Computed values

When Ca2LaRuO6 [P-1] is calculated with vdW-DF-cx (remark: other calculations of this phase find no net moment), the net magnetic moment is 3.0 μB/formula unit.

We ran DFT (r2SCAN) on TaAs2 [C2/m] and found that its net magnetic moment is 0.00 μB/formula unit.

When CrSnOsO6 [P4_2nm, tetragonal] is calculated with r2SCAN+U, the net magnetic moment is 0.00 μB/formula unit.

When Hf3Cr2C2N3 [R3m, rhombohedral] is calculated with DFT (r2SCAN) (remark: another spin order may be lower), the net magnetic moment is 5.23 μB/formula unit.

When Sr2HfS4 [Pbam, orthorhombic] is calculated with r2SCAN+rVV10, the net magnetic moment is 0.00 μB/formula unit.

When B2 ZrRh is calculated with r2SCAN+rVV10, the net magnetic moment is 0.00 μB/formula unit.

We ran hybrid DFT (HSE06) on PtNiO2 [R-3m, rhombohedral] (remark: not the ground state) and found that its net magnetic moment is 0.93 μB/formula unit.

When RuFeO3 [Amm2, orthorhombic] is calculated with DFT (r2SCAN) (remark: not the ground state), the net magnetic moment is 6.00 μB/formula unit.

When CsEuSiS4 [P2_12_12_1, orthorhombic] is calculated with r2SCAN+rVV10, the net magnetic moment is 6.00 μB/formula unit.

When MgWMo2Se6 [C2/m] is calculated with r2SCAN+rVV10, the net magnetic moment is 0.00 μB/formula unit.

We ran DFT-PBEsol on MgIrB [P6_222, hexagonal] and found that its net magnetic moment is 0.00 μB/formula unit.

When Cr2S3 [Pbcn, orthorhombic] is calculated with DFT-PBE, the net magnetic moment is 6.0 μB/formula unit.

We ran DFT-PBEsol on V2ReS3Se3 [Cm, monoclinic] (remark: another spin order may be lower) and found that its net magnetic moment is 0.71 μB/formula unit.

When CoPt2Ni [Pmm2, orthorhombic] is calculated with hybrid DFT (HSE06) (remark: doubtful: the cells may be in different spin or electronic states, so their differences needn't come from the stated change; another spin order may be lower), the net magnetic moment is 3.84 μB/formula unit.

We ran hybrid DFT (HSE06) on inverse spinel NiCo2O4 [Imma, orthorhombic] and found that its net magnetic moment is 2.00 μB/formula unit.

When Hf2MoPd [Fm-3m] is calculated with DFT (r2SCAN), the net magnetic moment is 0.00 μB/formula unit.

When Y3OsO7 [Cmcm, orthorhombic] is calculated with DFT (r2SCAN), the net magnetic moment is 0.00 μB/formula unit.

We ran DFT (r2SCAN) on double perovskite Sr2NiMoO6 [I4/m, tetragonal] and found that its net magnetic moment is 0.00 μB/formula unit.

We ran r2SCAN+D4 on N2S3O [P2_1, monoclinic] and found that its net magnetic moment is 0.00 μB/formula unit.

We ran DFT (r2SCAN) on HfFe5 [R-3m, rhombohedral] and found that its net magnetic moment is 11.83 μB/formula unit.

When WSbO5 [C2/c] is calculated with r2SCAN+rVV10, the net magnetic moment is 0.00 μB/formula unit.

When TlBiF4 [P-1] is calculated with DFT (r2SCAN), the net magnetic moment is 0.00 μB/formula unit.

We ran rev-vdW-DF2 on YSbSe [P4/nmm, tetragonal] and found that its net magnetic moment is 0.00 μB/formula unit.

We ran DFT (r2SCAN) on Cs2VMnF6 [Fm-3m, cubic] and found that its net magnetic moment is 2.0 μB/formula unit.

We ran DFT (r2SCAN) on CrRhSb [Pnma, orthorhombic] and found that its net magnetic moment is 0.00 μB/formula unit.

We ran hybrid DFT (HSE06) on TlSr2AlO5 [Ima2, orthorhombic] and found that its net magnetic moment is 0.00 μB/formula unit.

When Mo2O3(PO4)2 [Fmm2, orthorhombic] is calculated with r2SCAN+U, the net magnetic moment is 0.00 μB/formula unit.

When sigma-Ni2P2O7 is calculated with r2SCAN+rVV10 (remark: not the ground state), the net magnetic moment is 4.00 μB/formula unit.

When LiLuMg6 [P-43m, cubic] is calculated with DFT (r2SCAN), the net magnetic moment is 0.00 μB/formula unit.

We ran hybrid DFT (HSE06) on Mg3HfTi2Ag6 [Cmmm, orthorhombic] (remark: another spin order may be lower) and found that its net magnetic moment is 3.68 μB/formula unit.

When K2CeTe3O12 [R-3m, rhombohedral] is calculated with DFT (r2SCAN), the net magnetic moment is 0.00 μB/formula unit.

We ran r2SCAN+rVV10 on RbBaBr3 [Pnma, orthorhombic] and found that its net magnetic moment is 0.00 μB/formula unit.